| formula | space group | method | modulus of rigidity (G) [GPa] | Young's modulus [GPa] |
|---|---|---|---|---|
| LiInPo2 | P-4m2 | r2SCAN meta-GGA | 9 | 25 |